DFT results

* SrNb2O6 (C2/m), holes: r2SCAN+SOC maximum PF/τ at 300 K 23 ×10¹⁰ W/(m K² s), maximum PF/τ at 600 K 34 ×10¹⁰ W/(m K² s), maximum PF/τ at 900 K 37 ×10¹⁰ W/(m K² s)
* I4/mcm TlInTe2(100) on P-3m1 BaMg2P2(0001): r2SCAN+rVV10 interface separation energy 0.373 J/m^2, minimum interfacial distance 2.89 Å, interface dipole 0.384 eV